First-principles data

InPd5Lu4 (space group P4/mmm)
functional: DFT-PBEsol
conventional cell volume: 190.4 Å³
number of atoms in the cell: 10
volume per atom: 19.04 Å³

GaCsSe2 (space group C2/c)
functional: DFT-r2SCAN
conventional cell volume (16 atoms): 559.7 Å³

InSeF (space group C2/m)
functional: r²SCAN+D3(BJ)
cell volume (12 atoms): 254.2 Å³

ordered W0.5Mo0.5S2 (space group P-6m2)
functional: vdW-DF-cx
unit-cell volume: 105.7 Å³
number of atoms in the cell: 6

CuPd4Se (space group C2/m)
functional: DFT-r2SCAN
volume of the conventional unit cell (Z = 2): 179.3 Å³

Sr4GeTeSe4 (space group I4/m)
functional: N12
volume of the unit cell (Z = 2): 594.5 Å³
volume per atom: 29.72 Å³

Cu3Zn (space group Fm-3m)
functional: DFT-PBEsol
unit cell volume: 188.7 Å³
number of atoms in the cell: 16

Al2Zn2Mg (space group I4/mmm)
functional: DFT-r2SCAN
conventional cell volume: 175.3 Å³
number of formula units Z: 2
volume per atom: 17.53 Å³

Cu2MnN2 (space group P-3m1)
functional: DFT-r2SCAN
volume of the conventional unit cell: 48.18 Å³
number of atoms in the cell: 5

In3IrLa4 (space group Pmm2)
functional: HSE12s
cell volume V (8 atoms): 245.3 Å³
volume per atom: 30.67 Å³

In2Ru3W (space group P4/mmm)
functional: AM05
volume of the conventional unit cell: 93.25 Å³
number of atoms in the cell: 6

Ge2TiF8 (space group C2/m)
functional: DFT (LDA)
remark: doubtful: it relaxed to a cell whose proportions differ from the given one's by over 8%
cell volume (Z = 2): 289.1 Å³
volume per atom: 13.14 Å³

SnMgSeO6 (space group P312)
functional: DFT-r2SCAN
unit cell volume (Z = 1): 99.27 Å³
volume per atom: 11.03 Å³

AlTiZr (space group P6_3/mmc)
functional: DFT-PBEsol
volume of the conventional unit cell: 108.3 Å³
number of atoms in the cell: 6

EuKPSe4 (space group P2_1/m)
functional: vdW-DF-cx
volume of the conventional unit cell: 393.4 Å³
number of atoms in the cell: 14

Mn16SiGe (space group C2/m)
functional: PET-OMat-S (machine-learned potential)
unit-cell volume: 399.3 Å³
number of formula units Z: 2
volume per atom: 11.09 Å³

PbSiGe2 (space group P3m1)
functional: DFT-PBEsol
cell volume V: 104.1 Å³
number of atoms in the cell: 4

Au4Ce3Si4 (space group Immm)
functional: DFT-r2SCAN
unit cell volume (Z = 2): 462.7 Å³

PaInCd2O6 (space group R3)
functional: DFT-r2SCAN
cell volume V (hexagonal axes): 417.3 Å³
number of atoms in the cell: 30
volume per atom: 13.91 Å³

Zn7Ta6 (space group R-3m)
functional: DFT-r2SCAN
volume of the unit cell (hexagonal axes, 39 atoms): 595.1 Å³
volume per atom: 15.26 Å³

BaAuSi (space group P63/mmc)
functional: DFT-r2SCAN
conventional cell volume: 163.0 Å³
number of atoms in the cell: 6
volume per atom: 27.17 Å³

Mg4Sb5As3 (space group P1)
functional: WC
unit cell volume: 386.7 Å³
number of formula units Z: 1

W2TeO9 (space group Cmmm)
functional: DFT-PBE
conventional cell volume (Z = 2): 335.5 Å³

CsMnBr3 (cesium manganese bromide) (space group P6_3/mmc)
functional: DFT-PBE
unit cell volume: 345.7 Å³
number of atoms in the cell: 10
volume per atom: 34.57 Å³

RhV3 (space group Pm-3n)
functional: DFT-HSE06
unit cell volume: 105.2 Å³
number of atoms in the cell: 8

CdPbSSe (space group P6_3mc)
functional: PET-OMat-S (machine-learned potential)
volume of the conventional unit cell: 264.7 Å³
number of formula units Z: 2

wurtzite aluminum phosphide
functional: PW91
unit cell volume: 84.64 Å³
number of formula units Z: 2

Tl2BC2 (space group I4/mmm)
functional: PET-MAD-S 1.6 (machine-learned potential)
unit cell volume (Z = 2): 154.2 Å³

AlCdInSc (space group Pmmm)
functional: PET-MAD-S 1.6 (machine-learned potential)
cell volume (Z = 1): 81.38 Å³

Cu2AuAsSe4 (space group P-42m)
functional: AM05
volume of the conventional unit cell (8 atoms): 160.2 Å³

Nb2TaBa4LiO12 (space group I4/mmm)
functional: DFT-PBEsol
unit cell volume (40 atoms): 547.6 Å³
volume per atom: 13.69 Å³

WCu2Ni (space group P4/mmm)
functional: DFT-PBEsol
unit cell volume (4 atoms): 49.58 Å³